La2InBi5 (Cmmm, orthorhombic)
functional: r²SCAN+rVV10
σ_abs/V for a small spherical nanoparticle in water at λ = 400–700 nm: 14 μm²/μm³
σ_abs/V for a small spherical nanoparticle in water at λ = 700–1350 nm: 3.8 μm²/μm³

CeCr2B6 (Immm)
functional: DFT-r2SCAN
σ_abs/V for a small spherical nanoparticle in water at λ = 400–700 nm: 15 μm²/μm³
σ_abs/V for a small spherical nanoparticle in water at λ = 700–1350 nm: 4.9 μm²/μm³